First-principles data

tetragonal In1 Pd2 Y2 (space group P4/mbm) by r2SCAN => linear strain along a (%) per 1% increase in volume 0.30, % change in c per 1% change in cell volume 0.40
tetragonal In5 Mg2 (space group I4/mmm) by r2SCAN => formation energy per atom -0.09 eV/atom
orthorhombic Co1 Mn3 Ti4 (space group Pmmm) by r2SCAN => ħω_p (intraband, unscreened) 4.66 eV, minimum principal-axis bare plasma energy ħω_p,min 4.07 eV, energy of the lowest-lying plasmon 15.72 eV, solar absorptance αs (opaque) 44 %, visible light transmittance of a 10 nm film 25 %, hyperbolic spectral bandwidth Δ(ħω) 0.00 eV
Br6 Ca2 Mn1, Te_Br defect (next to 2 Ca and 1 Mn) in a sheet, 1 in 18 by LDA => electron affinity 6.03 eV
triclinic C10H14FeN4O12 (space group P-1), at 4 GPa by PBEsol+SOC => magnetic moment per atom 0.10 μB/atom
orthorhombic Ce2 Hf1 N5 Ta1 (space group Cmc21) by HSE06 => theoretical Eg 0.74 eV
tetragonal B2 Ga1 Ir5 Zn2 (space group P4/mbm) by r2SCAN => ε′(633 nm) 1.0, imaginary part of the dielectric function at 633 nm 15
a-SiBON (30.6 at.% Si, 8.1 at.% B, 36.7 at.% O and 24.5 at.% N) by r2SCAN+rVV10 (remark: a learned potential made the glass) => site-averaged B Born charge 2.10 e, site-averaged N Born charge -2.11 e, site-averaged O Born charge -1.81 e, site-averaged Si Born charge 3.29 e